DFT results

crystal & space group & case & theory & tensile surface stress averaged over directions [N/m] \\
\hline
Ti5Se4 & I4/m & (110) surface, ending in Se over Ti & r²SCAN & -0.5 \\